DFT results

r²SCAN run on La2Y3Co [P-1] finished: conventional cell volume (Z = 2) = 369.4 Å³, volume per atom = 30.78 Å³
r²SCAN run on Cu9Nb8O24 [C2/m] finished: conventional cell volume (Z = 2) = 1120 Å³, volume per atom = 13.66 Å³
rev-vdW-DF2 run on 1T-cobalt ditelluride finished: conventional cell volume (Z = 1) = 67.16 Å³
r²SCAN+rVV10 run on rubidium perchlorate (RbClO4) [P63mc] finished: conventional cell volume = 228.0 Å³, number of formula units Z = 2, volume per atom = 19.00 Å³
r²SCAN run on LaFeRhP2 [I-4m2] finished: unit cell volume (Z = 2) = 173.8 Å³
r²SCAN run on Mn2GeAs3 [Cc] finished: unit cell volume = 569.8 Å³, number of atoms in the cell = 24
HSE06 run on Li3SbSeS3 [Cm] finished: conventional cell volume (16 atoms) = 361.9 Å³
r²SCAN run on MgTi6N3 [R-3m] finished: unit cell volume (hexagonal axes) = 396.0 Å³, number of atoms in the cell = 30
PBE run on silver(II,III) oxide (Ag3O4) [P21/c] finished: conventional cell volume (Z = 2) = 195.1 Å³
PBE run on Y3In5 [Cmcm] finished: unit cell volume (32 atoms) = 836.5 Å³, volume per atom = 26.14 Å³
PBE run on L12 Pt3Zn [Pm-3m] finished: cell volume = 60.91 Å³, number of atoms in the cell = 4, volume per atom = 15.23 Å³
r²SCAN+rVV10 run on MoHg7P13 [P-3] finished: volume of the conventional unit cell (42 atoms) = 915.2 Å³
PBE run on MnO [I-4m2] finished: volume of the conventional unit cell = 50.90 Å³, number of formula units Z = 2
MACE-MPA-0 (machine-learned potential) run on ordered Ga2Si0.5Ge1.5O7 [R-3m] finished: unit cell volume (hexagonal axes, 66 atoms) = 641.0 Å³
r²SCANh run on CaNb2O4 [Pbcm] finished: cell volume = 349.2 Å³, number of atoms in the cell = 28
PBEsol run on MgCdGe2P4 [I-4] finished: cell volume V = 352.4 Å³, number of atoms in the cell = 16, volume per atom = 22.02 Å³